Ta-W-Ni compound TaWNi in Ima2
functional: MS-PBEl
unit cell volume: 174.7 Å³
number of formula units Z: 4

ScHO$_2$ in P2$_1$/m
functional: MACE-MPA-0+D3(BJ) (machine-learned potential)
unit cell volume: 72.68 Å³
number of formula units Z: 2
volume per atom: 9.085 Å³

scandium palladium antimonide Sc$_2$PdSb$_3$ in P-4m2
functional: r2SCAN-L
cell volume (Z = 1): 137.0 Å³

Mg$_4$ZnSSe$_4$ in R3m
functional: r2SCAN meta-GGA
volume of the unit cell (hexagonal axes): 744.5 Å³
number of formula units Z: 3

iron tungsten oxide Fe$_2$WO$_6$ in Pbcn
functional: r2SCAN+U
volume of the unit cell: 381.2 Å³
number of formula units Z: 4

KIn2PuBr6 in R3
functional: r2SCAN+U
unit cell volume (hexagonal axes, 30 atoms): 1178 Å³

Cu3VO4 in I-42m
functional: r2SCAN+rVV10
cell volume V (Z = 2): 181.4 Å³

K6ZnAs2Te in R-3m
functional: r2SCAN+rVV10
unit cell volume (hexagonal axes): 1146 Å³
number of atoms in the cell: 30

calcium magnesium oxide Ca$_2$MgO$_3$ in P-3m1
functional: SG4
unit cell volume (6 atoms): 73.10 Å³
volume per atom: 12.18 Å³

thallium mercury bromide TlHg$_5$Br$_{11}$ in C2/m
functional: r2SCAN+rVV10
volume of the conventional unit cell (Z = 2): 1056 Å³

Yb3InC in Pm-3m
functional: BEEF-vdW
cell volume V (5 atoms): 129.5 Å³

strontium lead titanium oxide SrPbTi$_2$O$_6$ in Amm2
functional: revPBE
volume of the conventional unit cell (Z = 2): 259.1 Å³

ordered Ga$_{0.6}$Al$_{0.4}$Bi in I-4m2
functional: HSE06 hybrid DFT
conventional cell volume (20 atoms): 641.7 Å³

CsCoO2 in Immm
functional: r2SCAN+U
unit-cell volume (16 atoms): 328.5 Å³

Co-Ti compound CoTi$_2$ in Fm-3m
functional: DFT (PBE)
volume of the conventional unit cell: 194.7 Å³
number of atoms in the cell: 12

lithium hafnium oxide Li$_2$Hf$_3$O$_7$ in P-1
functional: HSE06 hybrid DFT
volume of the conventional unit cell: 142.0 Å³
number of formula units Z: 1

RaScAtO6 in P312
functional: r2SCAN meta-GGA
volume of the unit cell: 155.7 Å³
number of atoms in the cell: 9
volume per atom: 17.30 Å³

Na3POS3 in Cmc21
functional: r2SCAN+rVV10
cell volume V: 634.9 Å³
number of formula units Z: 4

YAl3B2 in P6/mmm
functional: DFT (PBEsol)
volume of the unit cell (6 atoms): 82.44 Å³

barium yttrium fluoride BaYF$_5$ in P4/mmm
functional: SevenNet-l3i5 (machine-learned potential)
unit-cell volume: 103.4 Å³
number of formula units Z: 1
volume per atom: 14.77 Å³

CdAl4As4S in R3m
functional: r2SCAN meta-GGA
conventional cell volume (hexagonal axes, Z = 3): 698.0 Å³

CoAsS (cobalt arsenide sulfide) in Pmn2$_1$
functional: DFT-LDA
cell volume V (6 atoms): 84.03 Å³

RuTe$_2$ (ruthenium ditelluride) in C2/m
functional: r2SCAN+rVV10
conventional cell volume (Z = 4): 297.4 Å³
volume per atom: 24.78 Å³

Re-Ga compound Re$_3$Ga in Pm-3n
functional: r2SCAN meta-GGA
unit cell volume (8 atoms): 116.7 Å³
volume per atom: 14.59 Å³